Calculated properties

Q: What does r2SCAN give for cubic Cr-Ir compound CrIr3 (space group Pm-3m)?
A: The vibrational contribution to the entropy at 50 K is 8.4 J/(mol K), the vibrational contribution to the entropy at 100 K is 38.8 J/(mol K), the vibrational contribution to the entropy at 200 K is 92.8 J/(mol K), the vibrational contribution to the entropy at 298 K is 129.2 J/(mol K), the vibrational contribution to the entropy at 600 K is 196.8 J/(mol K) and the vibrational contribution to the entropy at 1000 K is 247.6 J/(mol K).

Task: estimate the r2SCAN+rVV10 result for Ca2CdAs2 (space group Cmc21).
Answer: vibrational contribution to the entropy at 50 K 22.0 J/(mol K), vibrational contribution to the entropy at 100 K 67.0 J/(mol K), vibrational contribution to the entropy at 200 K 137.5 J/(mol K), vibrational contribution to the entropy at 298 K 184.0 J/(mol K), vibrational contribution to the entropy at 600 K 269.0 J/(mol K) and vibrational contribution to the entropy at 1000 K 332.5 J/(mol K)

Q: What does r2SCAN give for tetragonal ErBi2O4I (space group P4/mmm)?
A: The vibrational contribution to the entropy at 50 K is 32.0 J/(mol K), the vibrational contribution to the entropy at 100 K is 85.6 J/(mol K), the vibrational contribution to the entropy at 200 K is 171.2 J/(mol K), the vibrational contribution to the entropy at 298 K is 236.0 J/(mol K), the vibrational contribution to the entropy at 600 K is 364.0 J/(mol K) and the vibrational contribution to the entropy at 1000 K is 463.2 J/(mol K).

Q: What does r2SCAN give for AgPtTeO6 (space group C2/c)?
A: The vibrational contribution to the entropy at 50 K is 14.4 J/(mol K), the vibrational contribution to the entropy at 100 K is 47.7 J/(mol K), the vibrational contribution to the entropy at 200 K is 116.1 J/(mol K), the vibrational contribution to the entropy at 298 K is 175.5 J/(mol K), the vibrational contribution to the entropy at 600 K is 308.7 J/(mol K) and the vibrational contribution to the entropy at 1000 K is 417.6 J/(mol K).

Task: estimate the r2SCAN+rVV10 result for rhombohedral potassium tin bromide K6SnBr8 (space group R-3).
Answer: vibrational contribution to the entropy at 50 K 146 J/(mol K), vibrational contribution to the entropy at 100 K 338 J/(mol K), vibrational contribution to the entropy at 200 K 576 J/(mol K), vibrational contribution to the entropy at 298 K 722 J/(mol K), vibrational contribution to the entropy at 600 K 981 J/(mol K) and vibrational contribution to the entropy at 1000 K 1172 J/(mol K)

Q: What does r2SCAN give for tetragonal barium copper oxide BaCu2O4 (space group I4_1/a)?
A: The vibrational contribution to the entropy at 50 K is 12.6 J/(mol K), the vibrational contribution to the entropy at 100 K is 42.0 J/(mol K), the vibrational contribution to the entropy at 200 K is 100.8 J/(mol K), the vibrational contribution to the entropy at 298 K is 150.5 J/(mol K), the vibrational contribution to the entropy at 600 K is 256.2 J/(mol K) and the vibrational contribution to the entropy at 1000 K is 341.6 J/(mol K).

Q: What does r2SCAN give for rhombohedral AlTa3(PO4)6 (space group R3)?
A: The vibrational contribution to the entropy at 50 K is 44 J/(mol K), the vibrational contribution to the entropy at 100 K is 139 J/(mol K), the vibrational contribution to the entropy at 200 K is 354 J/(mol K), the vibrational contribution to the entropy at 298 K is 541 J/(mol K), the vibrational contribution to the entropy at 600 K is 986 J/(mol K) and the vibrational contribution to the entropy at 1000 K is 1377 J/(mol K).

Task: estimate the r2SCAN+U result for MnZrSnO6 (space group P42nm).
Answer: vibrational contribution to the entropy at 50 K 6.3 J/(mol K), vibrational contribution to the entropy at 100 K 30.6 J/(mol K), vibrational contribution to the entropy at 200 K 93.6 J/(mol K), vibrational contribution to the entropy at 298 K 152.1 J/(mol K), vibrational contribution to the entropy at 600 K 284.4 J/(mol K) and vibrational contribution to the entropy at 1000 K 393.3 J/(mol K)